First-principles data

When CaMn2Si2 (I4/mmm) is calculated with r²SCAN, the E above hull is 0.0 meV per atom, the atomization energy per atom is 4.07 eV per atom, the DOS at the Fermi level is 0.33 per eV per atom, the band-structure Sommerfeld coefficient γ$_{band}$ is 3.95 mJ/(mol K²) and the ρ is 3.89 g/cm3.
We ran r²SCAN on ZrTa$_{5}$Nb$_{6}$ intermetallic (#71) and found that its E above hull is 43 meV per atom, its atomization energy per atom is 6.97 eV per atom, its DOS at the Fermi level is 1.44 per eV per atom, its band-structure Sommerfeld coefficient γ$_{band}$ is 40.8 mJ/(mol K²), its ρ is 11.69 g/cm3 and its formation energy E$_{f}$ calculated with spin–orbit coupling (SOC) is 0.034 eV per atom.
We ran PBEsol+DMFT at 600 K with a fixed double counting on the tantalum iron phosphide TaFeP (#62) and found that its spectral weight on magnetic ions normalised to the total at the poorer edge of the DMFT energy gap, assigned 0 if there is no gap or a broad band sets it is 0.00 % and its electronic heat capacity coefficient by DMFT is 2.1 mJ/(mol K²).
When HfTiPd intermetallic (#129) is calculated with r²SCAN, the E above hull is 13 meV per atom, the atomization energy per atom is 5.52 eV per atom, the DOS at the Fermi level is 0.60 per eV per atom, the band-structure Sommerfeld coefficient γ$_{band}$ is 4.23 mJ/(mol K²), the ρ is 10.46 g/cm3 and the formation energy E$_{f}$ calculated with spin–orbit coupling (SOC) is -0.471 eV per atom.
We ran r²SCAN on the nickel chromium sulfide NiCr$_{11}$S$_{16}$ (#2) and found that its E above hull is 12 meV per atom, its atomization energy per atom is 4.21 eV per atom, its DOS at the Fermi level is 0.21 per eV per atom, its band-structure Sommerfeld coefficient γ$_{band}$ is 14.0 mJ/(mol K²) and its ρ is 4.04 g/cm3.
When the zirconium cobalt silicide Zr$_{2}$Co$_{3}$Si (#194) is calculated with r²SCAN, the E above hull is 48 meV per atom, the atomization energy per atom is 5.52 eV per atom, the DOS at the Fermi level is 0.75 per eV per atom, the band-structure Sommerfeld coefficient γ$_{band}$ is 10.62 mJ/(mol K²) and the ρ is 7.87 g/cm3.
When amorphous 58.7In$_{2}$O$_{3}$·28.6WO$_{3}$·12.7ZnO is calculated with r2SCAN+rVV10 (remark: a learned potential made the glass), the vibrational entropy S$_{vib}$ at room temperature is 2.69 k_B per atom and the E$_{ZPE}$ is 63.6 meV per atom.
When β-GaS (P63/mmc) is calculated with r2SCAN+rVV10, the C$_{V}$ at 50 K is 10.8 J/(mol K), the C$_{V}$ at 100 K is 24.4 J/(mol K), the C$_{V}$ at 200 K is 39.4 J/(mol K), the C$_{V}$ at 298 K is 44.6 J/(mol K), the C$_{V}$ at 600 K is 48.4 J/(mol K) and the C$_{V}$ at 1000 K is 49.4 J/(mol K). In the lab, GaS (P63/mmc) shows a heat capacity of 10.998 cal/(mol K) (298 K).
When Au$_{4}$Ga intermetallic (#65) is calculated with r²SCAN, the E above hull is 23 meV per atom, the atomization energy per atom is 3.38 eV per atom, the DOS at the Fermi level is 0.32 per eV per atom, the band-structure Sommerfeld coefficient γ$_{band}$ is 3.80 mJ/(mol K²), the ρ is 15.46 g/cm3 and the formation energy E$_{f}$ calculated with spin–orbit coupling (SOC) is -0.072 eV per atom.
When Sc$_{2}$IrPdGa$_{4}$ intermetallic (#38) is calculated with r²SCAN, the E above hull is 11 meV per atom, the atomization energy per atom is 4.63 eV per atom, the DOS at the Fermi level is 0.49 per eV per atom, the band-structure Sommerfeld coefficient γ$_{band}$ is 9.28 mJ/(mol K²), the ρ is 8.29 g/cm3 and the formation energy E$_{f}$ calculated with spin–orbit coupling (SOC) is -0.793 eV per atom.
When Pd$_{5}$Ni$_{2}$ intermetallic (#139) is calculated with PBEsol+DMFT, the γ is 72.03 mJ/(mol K²).
When Ta2Ru5CuB2 (P4/mbm, #127) is calculated with r²SCAN, the E above hull is 27 meV per atom, the atomization energy per atom is 6.78 eV per atom, the DOS at the Fermi level is 0.62 per eV per atom, the band-structure Sommerfeld coefficient γ$_{band}$ is 14.7 mJ/(mol K²), the ρ is 12.57 g/cm3 and the formation energy E$_{f}$ calculated with spin–orbit coupling (SOC) is -0.410 eV per atom.
When a-Si$_{0.61}$La$_{0.39}$O$_{1.313}$N$_{0.328}$ is calculated with r2SCAN+rVV10 (remark: a learned potential made the glass), the vibrational entropy S$_{vib}$ at room temperature is 2.14 k_B per atom and the E$_{ZPE}$ is 86.1 meV per atom.
When TiCoRhAl intermetallic (#216) is calculated with r²SCAN, the E above hull is 0.0 meV per atom, the atomization energy per atom is 5.45 eV per atom, the DOS at the Fermi level is 0.32 per eV per atom, the band-structure Sommerfeld coefficient γ$_{band}$ is 3.04 mJ/(mol K²) and the ρ is 7.38 g/cm3.
When Co$_{2}$Ni$_{3}$Pt intermetallic (#166) is calculated with r²SCAN, the E above hull is 35 meV per atom, the atomization energy per atom is 4.89 eV per atom, the DOS at the Fermi level is 0.98 per eV per atom, the band-structure Sommerfeld coefficient γ$_{band}$ is 13.92 mJ/(mol K²), the ρ is 11.73 g/cm3 and the formation energy E$_{f}$ calculated with spin–orbit coupling (SOC) is -0.043 eV per atom.
When Y2Pd3AlSi4 (P-4m2) is calculated with r²SCAN, the E above hull is 44 meV per atom, the atomization energy per atom is 5.14 eV per atom, the DOS at the Fermi level is 0.26 per eV per atom, the band-structure Sommerfeld coefficient γ$_{band}$ is 6.2 mJ/(mol K²) and the ρ is 6.17 g/cm3.
We ran r²SCAN on La$_{2}$CoGa$_{2}$ intermetallic (#12) and found that its E above hull is 87 meV per atom, its atomization energy per atom is 4.12 eV per atom, its DOS at the Fermi level is 0.60 per eV per atom, its band-structure Sommerfeld coefficient γ$_{band}$ is 7.05 mJ/(mol K²) and its ρ is 6.91 g/cm3.
When Al$_{2}$IrPdSn$_{2}$Y$_{3}$ (#38) is calculated with r²SCAN, the E above hull is 71 meV per atom, the atomization energy per atom is 5.03 eV per atom, the DOS at the Fermi level is 0.41 per eV per atom, the band-structure Sommerfeld coefficient γ$_{band}$ is 8.73 mJ/(mol K²), the ρ is 7.27 g/cm3 and the formation energy E$_{f}$ calculated with spin–orbit coupling (SOC) is -0.882 eV per atom.
We ran PBEsol+DMFT on Rh$_{3}$Ni intermetallic (#166) and found that its γ is 24.396 mJ/(mol K²).
We ran r²SCAN on disodium peroxide (Na$_{2}$O$_{2}$) (#189) and found that its C$_{V}$ at 50 K is 9.6 J/(mol K), its C$_{V}$ at 100 K is 38.8 J/(mol K), its C$_{V}$ at 200 K is 71.6 J/(mol K), its C$_{V}$ at 298 K is 83.6 J/(mol K), its C$_{V}$ at 600 K is 94.8 J/(mol K) and its C$_{V}$ at 1000 K is 98.0 J/(mol K). Experiment gives Na2O2 (P-62m) a heat capacity of 21.34 cal/(mol K) (298 K).
When Sc$_{3}$Pt$_{2}$Au intermetallic (#123) is calculated with r²SCAN, the E above hull is 7 meV per atom, the atomization energy per atom is 5.64 eV per atom, the DOS at the Fermi level is 0.57 per eV per atom, the band-structure Sommerfeld coefficient γ$_{band}$ is 8.10 mJ/(mol K²), the ρ is 10.94 g/cm3 and the formation energy E$_{f}$ calculated with spin–orbit coupling (SOC) is -1.157 eV per atom.
When Ca$_{4}$YAu$_{5}$ intermetallic (#123) is calculated with r²SCAN, the E above hull is 35 meV per atom, the atomization energy per atom is 3.80 eV per atom, the DOS at the Fermi level is 0.67 per eV per atom, the band-structure Sommerfeld coefficient γ$_{band}$ is 15.8 mJ/(mol K²), the ρ is 8.75 g/cm3 and the formation energy E$_{f}$ calculated with spin–orbit coupling (SOC) is -0.852 eV per atom.
When the yttrium ruthenium oxide YRuO$_{3}$ (#62) (under biaxial strain of +1.6% in the (010) plane) is calculated with PBEsol+DMFT, the γ is 52.70 mJ/(mol K²).
When Ba$_{2}$Al$_{3}$ intermetallic (#71) is calculated with r²SCAN, the E above hull is 97 meV per atom, the atomization energy per atom is 3.17 eV per atom, the DOS at the Fermi level is 0.59 per eV per atom, the band-structure Sommerfeld coefficient γ$_{band}$ is 6.95 mJ/(mol K²) and the ρ is 3.93 g/cm3.